First-principles data

* Ni₇CrTa₁₆O₄₈ (C2/m, monoclinic): r2SCAN+U cell volume V (Z = 2) 1633 Å³, volume per atom 11.34 Å³
* RbAg₂PS₄ (I4̄2m, tetragonal): DFT (r2SCAN) unit cell volume 373.6 Å³, number of formula units Z 2